Calculated properties

At the PBE+D3 level, zircon-type LuVO₄ (remark: the highest polar mode's) shows a zone-center transverse-optic mode frequency ωTO of 810 cm^-1.